DFT results

Cd2TlAlCl4 (space group Cm)
functional: PBEsol
calculated VBM–CBM gap: 0.00 eV